Simulation summary

When C14H13NO (Pc, monoclinic) is calculated with r²SCAN+rVV10 shifted to the HSE06 gap, the calculated absorption onset relative to the band gap is 0.04 eV, the direct absorption edge (α = 10 μm⁻¹) is 3.23 eV and the direct absorption coefficient at 589 nm is 0.00 per μm. When AuPt2Rh (P4mm, tetragonal) is calculated with r²SCAN, the magnetisation μ_0M is 0.35 T and the Fermi-level spin polarization is -9 %. We ran r²SCAN + spin-orbit coupling on Bi3AlBa3 (Cmce, orthorhombic) and found that its electronic band gap at the r2SCAN+SOC level is 0.11 eV. When amorphous Al0.35Hf0.33Ti0.32O1.825 is calculated with r²SCAN+rVV10 (remark: a learned potential made the glass), the volumetric mass density is 5.722 g cm⁻³, the elastic modulus is 146.081 GPa, the mean coordination of the cations is 5.549, the average bond length d_avg is 1.969 angstrom and the formation energy is -3.415 eV per atom. When Ga2Al2AsN3 (P3m1) is calculated with LAK, the calculated energy band gap is 0.0 eV. We ran GGA-PBEsol on Ni3CoCa2 (C2/m, monoclinic) and found that its mean density of states in a window of roughly ±0.4 eV centred on E_F is 1.047 states/eV per atom and its highest spin moment of any atom is 0.956 μB. When InKO2 (R-3m, rhombohedral) is calculated with PBEsol+D3, the V/N is 14 Å^3/atom. When InAl5As4Bi2 (P3m1) is calculated with r²SCAN, the mean density of states in a window of roughly ±0.4 eV centred on E_F is 0.140 states/eV per atom, the shear modulus (VRH average) is 27.98 GPa, the Hill Young's modulus E_H is 72.43 GPa, the elastic stiffness constant C11 is 97.80 GPa, the elastic stiffness constant C12 is 39.04 GPa and the elastic stiffness constant C13 is 33.74 GPa.